DFT results

LiCrC₂O₆ [R3̄], temperature: 300 / Boltzmann equation in r2SCAN+U / mean relative phonon linewidth at room temperature (BTE, r2SCAN+U): 2.17 % / coherence fraction κC/κL at room temperature (r2SCAN+U, BTE): 2.78 %
NiCr2O7 [P63/m], temperature: 300 / Boltzmann equation in r2SCAN+U / mean relative phonon linewidth at room temperature (BTE, r2SCAN+U): 4.18 % / coherence fraction κC/κL at room temperature (r2SCAN+U, BTE): 14.06 %